Formula & Space group & Functional & Average first-shell bond length around the In site [angstrom] \\
\hline
In2BNP2 & Cm & r2SCAN meta-GGA & 2.213 \\